1. Be1 Li1 Sb1 (No. 186), electrons: HSE06 with spin–orbit coupling Seebeck coefficient (1e+18 cm⁻³ doping, 300 K) -535 μV/K, Seebeck coefficient (1e+19 cm⁻³ doping, 300 K) -338 μV/K, Seebeck coefficient (1e+20 cm⁻³ doping, 300 K) -156 μV/K, Seebeck coefficient (1e+21 cm⁻³ doping, 300 K) -52 μV/K
2. Na2HPO4 (dibasic sodium phosphate) (No. 14), holes: r²SCAN with spin–orbit coupling (remark: The holes are so heavy that they may hop rather than move in bands, which the calculation assumes) Seebeck coefficient (1e+18 cm⁻³ doping, 300 K) 793 μV/K, Seebeck coefficient (1e+19 cm⁻³ doping, 300 K) 595 μV/K, Seebeck coefficient (1e+20 cm⁻³ doping, 300 K) 397 μV/K, Seebeck coefficient (1e+21 cm⁻³ doping, 300 K) 202 μV/K
3. CdP4 (cadmium tetraphosphide) (No. 14), electrons: r²SCAN with spin–orbit coupling (remark: The undoped crystal's own electrons and holes change the coefficient by 10 μV/K or more up to 10¹⁸ per cm³ at 600 K and up to 10¹⁹ at 900 K, and the second set's often at heavier doping and lower temperature too. Those values hang on the gap, and on giving electrons and holes the same relaxation time. r2SCAN usually makes a gap too narrow. HSE06 gives these bands a gap of 1.03 eV) Seebeck coefficient (1e+18 cm⁻³ doping, 300 K) -482 μV/K, Seebeck coefficient (1e+19 cm⁻³ doping, 300 K) -289 μV/K, Seebeck coefficient (1e+20 cm⁻³ doping, 300 K) -129 μV/K, Seebeck coefficient (1e+21 cm⁻³ doping, 300 K) -34 μV/K
4. ZnRe2O8 (zinc perrhenate) (No. 164), electrons: r²SCAN with spin–orbit coupling (remark: The electrons are so heavy that they may hop rather than move in bands, which the calculation assumes) Seebeck coefficient (1e+18 cm⁻³ doping, 300 K) -760 μV/K, Seebeck coefficient (1e+19 cm⁻³ doping, 300 K) -562 μV/K, Seebeck coefficient (1e+20 cm⁻³ doping, 300 K) -364 μV/K, Seebeck coefficient (1e+21 cm⁻³ doping, 300 K) -168 μV/K
5. Cd(BH4)2 (cadmium tetrahydroborate) (No. 102), holes: HSE06 with spin–orbit coupling Seebeck coefficient (1e+18 cm⁻³ doping, 300 K) 646 μV/K, Seebeck coefficient (1e+19 cm⁻³ doping, 300 K) 449 μV/K, Seebeck coefficient (1e+20 cm⁻³ doping, 300 K) 262 μV/K, Seebeck coefficient (1e+21 cm⁻³ doping, 300 K) 131 μV/K
6. Ag2 S2 Se2 Si1 Sr1 (No. 5), electrons: r²SCAN with spin–orbit coupling (remark: The undoped crystal's own electrons and holes change the coefficient by 10 μV/K or more up to 10¹⁸ per cm³ at 900 K, and the second set's often at heavier doping and lower temperature too. Those values hang on the gap, and on giving electrons and holes the same relaxation time. r2SCAN usually makes a gap too narrow. HSE06 gives these bands a gap of 1.35 eV) Seebeck coefficient (1e+18 cm⁻³ doping, 300 K) -325 μV/K, Seebeck coefficient (1e+19 cm⁻³ doping, 300 K) -145 μV/K, Seebeck coefficient (1e+20 cm⁻³ doping, 300 K) -40 μV/K
7. ordered Mg0.5Zn0.5SO4 (No. 14), electrons: r²SCAN with spin–orbit coupling Seebeck coefficient (1e+18 cm⁻³ doping, 300 K) -418 μV/K, Seebeck coefficient (1e+19 cm⁻³ doping, 300 K) -226 μV/K, Seebeck coefficient (1e+20 cm⁻³ doping, 300 K) -76 μV/K
8. Ba1 Cu1 S3 Sc1 (No. 63), holes: HSE06 with spin–orbit coupling Seebeck coefficient (1e+18 cm⁻³ doping, 300 K) 467 μV/K, Seebeck coefficient (1e+19 cm⁻³ doping, 300 K) 275 μV/K, Seebeck coefficient (1e+20 cm⁻³ doping, 300 K) 125 μV/K, Seebeck coefficient (1e+21 cm⁻³ doping, 300 K) 52 μV/K
9. ordered Zr0.5Ti0.5Se2 (No. 10), electrons: HSE06 with spin–orbit coupling Seebeck coefficient (1e+18 cm⁻³ doping, 300 K) -453 μV/K, Seebeck coefficient (1e+19 cm⁻³ doping, 300 K) -299 μV/K, Seebeck coefficient (1e+20 cm⁻³ doping, 300 K) -158 μV/K, Seebeck coefficient (1e+21 cm⁻³ doping, 300 K) -68 μV/K
10. Ag2 Ba1 S2 Se2 Si1 (No. 5), electrons: r²SCAN with spin–orbit coupling Seebeck coefficient (1e+18 cm⁻³ doping, 300 K) -325 μV/K, Seebeck coefficient (1e+19 cm⁻³ doping, 300 K) -146 μV/K, Seebeck coefficient (1e+20 cm⁻³ doping, 300 K) -51 μV/K
11. Ag1 Ge1 P3 Si1 (No. 8), holes: r²SCAN with spin–orbit coupling (remark: The undoped crystal's own electrons and holes change the coefficient by 10 μV/K or more up to 10²⁰ per cm³ at 300 K, up to 10²⁰ at 600 K and up to 10²⁰ at 900 K, and the second set's often at heavier doping and lower temperature too. Those values, of which some even have their sign reversed, hang on the overlap, and on giving electrons and holes the same relaxation time. r2SCAN can close a real gap. HSE06 gives these bands a gap of 0.31 eV) Seebeck coefficient (1e+18 cm⁻³ doping, 300 K) -32 μV/K, Seebeck coefficient (1e+19 cm⁻³ doping, 300 K) -20 μV/K, Seebeck coefficient (1e+20 cm⁻³ doping, 300 K) 69 μV/K, Seebeck coefficient (1e+21 cm⁻³ doping, 300 K) 23 μV/K
12. ordered In0.5Ga0.5N (No. 26), holes: r²SCAN with spin–orbit coupling (remark: The undoped crystal's own electrons and holes change the coefficient by 10 μV/K or more up to 10¹⁸ per cm³ at 900 K, and the second set's often at heavier doping and lower temperature too. Those values hang on the gap, and on giving electrons and holes the same relaxation time. r2SCAN usually makes a gap too narrow. HSE06 gives these bands a gap of 1.60 eV) Seebeck coefficient (1e+18 cm⁻³ doping, 300 K) 502 μV/K, Seebeck coefficient (1e+19 cm⁻³ doping, 300 K) 308 μV/K, Seebeck coefficient (1e+20 cm⁻³ doping, 300 K) 142 μV/K, Seebeck coefficient (1e+21 cm⁻³ doping, 300 K) 75 μV/K